First-principles data

Calculations on AsTeSe<sub>3</sub> (P2<sub>1</sub>/m, No. 11) with G0W0@r2SCAN yield a G0W0 band narrowing at the Fermi level (r2SCAN starting point) of -4 %, an occupied band width W<sub>occ</sub> (G0W0 starting from r²SCAN) of 6.25 eV and a quasiparticle renormalization factor Z at E<sub>F</sub> from G₀W₀ on top of r²SCAN of 0.683.